Computed values

Crystal  Theory  Result
Ti₂AlN(0001)/Ca₂AsI(0001) interface  r²SCAN+rVV10  shortest distance across 2.66 Å; interface dipole 0.747 eV
HfN(100)/RbTbS₂(10-11) interface  r²SCAN+rVV10  shortest distance across 2.66 Å; interface dipole 0.32 eV
Fd-3m LaRh2(100) on P4/nmm Ba2OTe(001)  r²SCAN+rVV10  shortest distance across 2.67 Å; interface dipole 1.62 eV
TiC(100)/BaF₂(111) interface  r²SCAN+rVV10  shortest distance across 2.02 Å; interface dipole 1.65 eV
Pt(111)/CsAu(110) interface  r²SCAN+rVV10  shortest distance across 2.72 Å; interface dipole 3.17 eV
SiO₂(101) (I-42d)/Ba₃V₂O₈(0001) interface  r²SCAN+rVV10  shortest distance across 2.74 Å
NdPt₂(111)/La₂O₂S(0001) interface  r²SCAN+rVV10  shortest distance across 2.19 Å
Co₂MnAl(110)/PtO₂(100) interface  r²SCAN+rVV10  shortest distance across 1.84 Å; interface dipole -1.97 eV
YB₁₂(100)/SrTe(100) interface  r²SCAN+rVV10  shortest distance across 3.05 Å
GaP(110)/CrSi₂(10-10) interface  r²SCAN+rVV10  shortest distance across 2.24 Å
R-3m GeSb2Te4(0001) on R-3m B(10-11)  r²SCAN+rVV10  shortest distance across 2.29 Å
Au(100)/IrP₃(100) interface  r²SCAN+rVV10  shortest distance across 2.34 Å; interface dipole -0.281 eV
Fm-3m HoAs(100) on Cmcm BaCu4S3(010)  r²SCAN+rVV10  shortest distance across 2.39 Å; interface dipole 1.66 eV
Ru(10-11)/ZnO(10-10) interface  r²SCAN+rVV10  shortest distance across 2.19 Å; interface dipole 0.40 eV
CoAl(110)/AlGa₃N₄(010) [wurtzite (11-20)] interface  r²SCAN+rVV10  shortest distance across 2.00 Å; interface dipole 0.64 eV
CoGa(111)/GdTaO₄(010) interface  r²SCAN+rVV10  shortest distance across 1.89 Å; interface dipole 0.513 eV
Al(100)/SnTe(100) interface  r²SCAN+rVV10  shortest distance across 2.86 Å; interface dipole 0.232 eV
V₃B₄(001)/AlInAs₂(001) [zincblende (100)] interface  r²SCAN+rVV10  shortest distance across 2.53 Å; interface dipole 0.13 eV
Pm-3m LuPd(110) on R-3m KPrTe2(10-14)  r²SCAN+rVV10  shortest distance across 3.03 Å; interface dipole 0.27 eV
P63/mmc Hf(10-11) on Cm B4C(010)  r²SCAN+rVV10  shortest distance across 2.21 Å; interface dipole -0.64 eV
YPt₃(100)/Cu₂ZnGeSe₄(001) interface  r²SCAN+rVV10  shortest distance across 2.42 Å; interface dipole -0.77 eV
ThP(100)/Ag₃PO₄(100) interface  r²SCAN+rVV10  shortest distance across 2.23 Å; interface dipole -2.27 eV
ScS(100)/BaHfN₂(001) interface  r²SCAN+rVV10  shortest distance across 2.02 Å; interface dipole 1.76 eV
Ag(110)/SrZn₂P₂(0001) interface, coincidence cell 3  r²SCAN+rVV10  shortest distance across 2.53 Å; interface dipole 0.0862 eV